{"compound": "wurtzite InSb", "method": "PET-MAD-S 1.6 (machine-learned potential)", "conventional cell volume (4 atoms) [Å³]": 139.9}
{"compound": "HfZrO4", "space_group": "I-4m2", "method": "MACE-MPA-0 (machine-learned potential)", "conventional cell volume (12 atoms) [Å³]": 175.6}
{"compound": "VNa2KO4", "space_group": "I-42m", "method": "r2SCAN+D3(BJ)", "conventional cell volume [Å³]": 233.2, "number of atoms in the cell": 16}
{"compound": "1T'-TaTe2", "space_group": "C2/m", "method": "r2SCAN+rVV10", "conventional cell volume (Z = 6) [Å³]": 480.6}
{"compound": "KNbO3", "space_group": "Amm2", "method": "PET-OMat-S (machine-learned potential)", "conventional cell volume (Z = 2) [Å³]": 137.3}
{"compound": "B20 CoSi", "space_group": "P213", "method": "r2SCAN meta-GGA", "conventional cell volume [Å³]": 84.00, "number of formula units Z": 4, "volume per atom [Å³]": 10.50}
{"compound": "Rh9Y2Eu2Ge5", "space_group": "R-3m", "method": "PBE+U", "conventional cell volume (hexagonal axes, 54 atoms) [Å³]": 958.0}
{"compound": "Fe5Ir", "space_group": "C2/m", "method": "r2SCAN meta-GGA", "conventional cell volume [Å³]": 128.9, "number of formula units Z": 2}
{"compound": "TiCu3LiS4", "space_group": "P-43m", "method": "GGA-PBEsol", "conventional cell volume (9 atoms) [Å³]": 158.6, "volume per atom [Å³]": 17.62}
{"compound": "La5GeS5", "space_group": "C2/m", "method": "r2SCAN+rVV10", "conventional cell volume (Z = 2) [Å³]": 632.5}
{"compound": "BiZn2CdSb", "space_group": "P-3m1", "method": "PET-OMAD-S (machine-learned potential)", "conventional cell volume [Å³]": 242.7, "number of atoms in the cell": 10}
{"compound": "ZrMgY2O6", "space_group": "P21/c", "method": "r2SCAN meta-GGA", "conventional cell volume (Z = 2) [Å³]": 244.0}
{"compound": "Al4LuY3", "space_group": "Im-3m", "method": "r2SCAN meta-GGA", "conventional cell volume (Z = 2) [Å³]": 366.4}
{"compound": "tetragonal InTlTe2", "method": "DFT-LDA", "conventional cell volume (16 atoms) [Å³]": 485.3}
{"compound": "C4H16N10O6S", "space_group": "P-1", "method": "r2SCAN+rVV10", "conventional cell volume (Z = 2) [Å³]": 637.9, "volume per atom [Å³]": 8.620}
{"compound": "BaCsP", "space_group": "P4/nmm", "method": "SCAN+rVV10", "conventional cell volume (6 atoms) [Å³]": 252.0, "volume per atom [Å³]": 42.00}